- Sr3TeSe2 (space group P-3m1): r²SCAN+rVV10 and r²SCAN ν of the strongest IR band 134 cm-1, intensity of the strongest infrared line 714 km/mol, IR intensity summed over all modes 1101 km/mol, ωLO,max 194 cm-1